Computed values

compound & symmetry & system & theory & remark & result \\
\hline
Ga1 Mg1 Ta1 Zn1 & I$\bar{4}$m2, tetragonal & - & hybrid DFT (HSE06) & - & Debye temperature from elastic constants 319.8 K \\
Hf1 O8 Ti1 Zr2 & Cmmm, orthorhombic & - & DFT (PBEsol) & - & cell volume per atom 12.0 Å³ per atom \\
Mo2 S1 Se3 & Pmn2$_1$, orthorhombic & - & HSE06+D3 & - & ρ 6.534 g/cm^3; mean nearest-neighbour distance 2.463 angstrom; unit cell dimension a 3.229 angstrom; cell parameter along the b axis 12.98 angstrom; cell parameter along the c axis 5.587 angstrom \\
uranyl chloride (UO$_2$Cl$_2$) & Pnma, orthorhombic & vanadium incorporated on the uranium sublattice, in equilibrium with the competing phases the host would decompose into & r2SCAN with HSE06 band edges & - & formation energy (E$_F$ = E$_g$/2) 2.69 eV \\
Bi8 Se3 & R$\bar{3}$m, rhombohedral & - & r2SCAN+rVV10 & - & average atomic basin volume of bismuth from Bader analysis 32.7 Å^3; average atomic basin volume of selenium from Bader analysis 31.3 Å^3 \\
amorphous 42.1Al$_2$O$_3$·23.1Y$_2$O$_3$·34.7SiO$_2$ & - & - & r2SCAN+rVV10 & a learned potential made the glass & specific heat capacity in the harmonic approximation at 100 K 0.216 J/g·K; specific heat capacity in the harmonic approximation at 150 K 0.349 J/g·K; specific heat capacity in the harmonic approximation at 200 K 0.460 J/g·K; specific heat capacity in the harmonic approximation at 250 K 0.549 J/g·K; specific heat capacity in the harmonic approximation at 300 K 0.619 J/g·K; specific heat capacity in the harmonic approximation at 400 K 0.717 J/g·K \\
MgPd5In4 & P4/mmm & - & DFT (r2SCAN) & - & average atomic basin volume of magnesium from Bader analysis 5.7 Å^3; average atomic basin volume of palladium from Bader analysis 20.0 Å^3; average atomic basin volume of indium from Bader analysis 16.4 Å^3 \\
Ca1 P1 Sc1 & P4/nmm, tetragonal & - & PET-MAD-S 1.6 (machine-learned potential) & - & formation energy per atom -1.06 eV per atom \\
Fe2 Ge2 Ni1 & Pmma, orthorhombic & - & DFT (r2SCAN) & - & Fe-3d N(E$_F$) per eV per Fe atom 0.93; Ni-3d N(E$_F$) per eV per Ni atom 0.80; Ge-4s N(E$_F$) per eV per Ge atom 0.040; Ge-4p N(E$_F$) per eV per Ge atom 0.27 \\
Cs1 F5 K1 Mo1 O1 & Imm2, orthorhombic & - & hybrid DFT (HSE06) & - & magnetic moment per atom 0.11 μB per atom \\
silver metaborate (AgBO$_2$) & Cc, monoclinic & mobile electrons & HSE06 with spin–orbit coupling & - & maximum power factor per unit relaxation time (PF/τ) at 300 K 4.0 ×10¹⁰ W/(m K² s); maximum power factor per unit relaxation time (PF/τ) at 600 K 11 ×10¹⁰ W/(m K² s); maximum power factor per unit relaxation time (PF/τ) at 900 K 20 ×10¹⁰ W/(m K² s) \\
Sr2TiPbO6 & Fm-3m & - & DFT (r2SCAN) & - & lowest optical-branch frequency at the BZ center (negative for an imaginary mode) -167.7 cm⁻¹; average high-frequency dielectric constant 5.029; mean long-wavelength refractive index 2.243; extraordinary minus ordinary refractive index 0.000 \\
Ru2 Sc1 Zr1 & Fm$\bar{3}$m, cubic & - & DFT (r2SCAN) & - & bulk modulus B$_0$ 177 GPa \\
Ge1 K1 S4 Tb1 & P2$_1$, monoclinic & T/K = 300 & r2SCAN+rVV10 & - & cubic anharmonic force as a percentage of the harmonic force at classical thermal displacements 18; percent of heat-carrying phonon scattering due to four-phonon processes 11; Wigner coherence term as a percentage of total κ$_L$ 11 \\
Ca2 O9 P2 Ti1 & Cc, monoclinic & - & DFT (r2SCAN) & - & 3d orbital population per Ti atom (occupied states) 1.9; mean energy of the filled titanium 3d states measured from the valence band edge -3.23 eV; 3p orbital population per P atom (occupied states) 1.0; mean energy of the filled phosphorus 3p states measured from the valence band edge -4.99 eV; 2p orbital population per O atom (occupied states) 5.1; mean energy of the filled oxygen 2p states measured from the valence band edge -2.62 eV \\
Cu1 Li4 Pu3 Se8 & C2/m, monoclinic & - & DFT (r2SCAN) & - & average atomic basin volume of lithium from Bader analysis 4.1 Å^3; average atomic basin volume of copper from Bader analysis 13.8 Å^3; average atomic basin volume of plutonium from Bader analysis 20.5 Å^3; average atomic basin volume of selenium from Bader analysis 34.5 Å^3 \\